First-principles data

## Cs2PbHgCl6 (space group P4/mmm), P4/mmm ordering, 33% unlike pairs
HSE results
density: 4.334 g/cm³
mean distance to the nearest neighbour: 2.909 Å